DFT results

Formula; Space group; Theory; Result
CsTa₃O₆(SeO₃)₂; P3̄m1; r²SCAN+D4; "volume of the conventional unit cell 280.1 Å³; number of atoms in the cell 18"
tungsten; -; r2SCAN; unit-cell volume (2 atoms) 31.45 Å³